## BaGaSbF (P4/nmm)
r²SCAN+rVV10 results
interband ε2 (3 eV): 6.3
interband ε2 (5 eV): 8.6

## La₂YScBi₄ (P2/m)
r²SCAN+rVV10 results
interband ε2 (3 eV): 13
interband ε2 (5 eV): 9.1

## LaY$_2$ScO (P4/mmm)
r2SCAN results
interband ε2 (3 eV): 8.4
interband ε2 (5 eV): 4.1

## CaPdIn (P$\bar{6}$2m)
r2SCAN results
interband ε2 (3 eV): 8.9
interband ε2 (5 eV): 3.8